First-principles data

r2SCAN predicts that Zr2Ir4SnSi (Amm2) (1 + 1 superlattice) has a density of states within about 0.4 eV of the Fermi energy of 0.533 states/eV per atom.
a dielectric-dependent hybrid+SOC gives the β-Al₀.₅Ga₁.₅O₃/β-Al₁.₂₅In₀.₂₅Ga₀.₅O₃ heterojunction, pseudomorphic on β-Ga₂O₃(2̄01) a conduction band offset ΔEc (positive if lower in β-Al₀.₅Ga₁.₅O₃) of 0.443 eV, a computed band gap of β-Al₀.₅Ga₁.₅O₃ of 5.409 eV and a computed band gap of β-Al₁.₂₅In₀.₂₅Ga₀.₅O₃ of 5.958 eV.
HSE06 gives In₂Ga₃P₄Sb (#160) (+1.6% biaxial strain in (0001), no Poisson relaxation) a computed direct band gap of 0.297 eV, a ΔE vs. the undeformed cell of 6.444 meV per atom and a half-trace of the in-plane stress tensor (compression negative) of 2.576 GPa.
r2SCAN+rVV10 gives Sr4GeTe5 (I4) a Ge 4s orbital occupancy per atom of 1.9, an occupied Ge 4s band centre relative to the VBM of -6.60 eV, a Ge 4p orbital occupancy per atom of 2.0, a Te 5s orbital occupancy per atom of 1.8, an occupied Te 5s band centre relative to the VBM of -9.92 eV and a Te 5p orbital occupancy per atom of 5.2.
PBEsol gives Pb₂SnS₃ (#71) (under biaxial strain of +1% in the (010) plane) a computed electronic band gap of 0.00 eV.
r2SCAN predicts that Pb3(IO3)2Cl4 (C2/c) has a rigidity modulus of 13.8 GPa, a Young's modulus of elasticity of 35.7 GPa, a Poisson ratio (ν) of 0.29, a theoretical density of 6.04 g/cm^3, a B of 28.2 GPa and a universal elastic anisotropy (AU) of 0.44.
r2SCAN+U predicts that RaFeOsO₆ (#149) has a computed electronic band gap of 0.26 eV.
r2SCAN+rVV10 gives the CuAu(101)/W₂C(101) (ζ-Fe2N type) interface a work of separation of 3.08 J m⁻², an interfacial work of adhesion (bounded above by 2γ of the metal) of 2.81 J m⁻², a contact angle of 0 degrees and an interlayer distance at the interface of 1.89 Å.
HSE06+SOC gives the Si₀.₁₅₆₂₅Ge₀.₈₄₃₇₅/Si₀.₃₇₅Ge₀.₆₂₅ heterojunction, pseudomorphic on Si₀.₂₅Ge₀.₇₅(001) a conduction band offset ΔEc (positive if lower in Si₀.₁₅₆₂₅Ge₀.₈₄₃₇₅) of -0.205 eV, a valence band offset ΔEv (positive if lower in Si₀.₃₇₅Ge₀.₆₂₅) of 0.175 eV, a computed band gap of Si₀.₁₅₆₂₅Ge₀.₈₄₃₇₅ of 0.899 eV and a computed band gap of Si₀.₃₇₅Ge₀.₆₂₅ of 0.869 eV.
r2SCAN predicts that Ba₂Ni₉B₆ (#167) has a lightness (L*) of 75, a CIE 1976 a* coordinate of 0.00, a CIE b* of 4 and a C*ab of 4.
r2SCAN predicts that Mo₂CuGa₅ (#115) has a Mo 4d orbital occupancy per atom of 5.6, a barycentre of the filled part of the Mo 4d band referenced to the Fermi energy of -2.23 eV, a Cu 3d orbital occupancy per atom of 9.7, a barycentre of the filled part of the Cu 3d band referenced to the Fermi energy of -3.33 eV, a Ga 4s orbital occupancy per atom of 1.0 and a barycentre of the filled part of the Ga 4s band referenced to the Fermi energy of -7.03 eV.
HSE12+SOC predicts that BaTiAs₂O₈ (#12) has a computed electronic band gap of 4.99 eV.
r2SCAN+U predicts that AgBiNiF6 (P-31c) has a C11 of 101 GPa, a C12 of 77.3 GPa, a C13 of 38.5 GPa, a C33 of 34.3 GPa, a C44 of 12.6 GPa and a C15 of 2.6 GPa.
r2SCAN+U+rVV10 shifted to the HSE06 gap gives FeSbO2Cl (P1) a RI (long-wavelength limit) of 2.14, an electronic part of the relative permittivity (εel) of 4.57, a refractive index at a wavelength of 589 nm of 2.21, a static electronic birefringence of 0.094, a Δn(589 nm) of 0.105 and an Abbe number of 21.
PBEsol predicts that Cs₂TiSe₃ (#63) (remark: doubtful) has an average ε∞ of 6.884 and an isotropically averaged refractive index n(λ → ∞) of 2.624.
r2SCAN predicts that HfPd (#221) has an unscreened free-carrier plasma energy ħω_p of 6.54 eV, an energy of the lowest-lying plasmon of 11.88 eV, a −ε′/ε″ (633 nm) of 1.0, an opaque-surface solar absorptance α_sol of 33 %, a T_lum (film thickness 10 nm) of 48 % and an average interband ε₂ between 800 and 2500 nm of 28.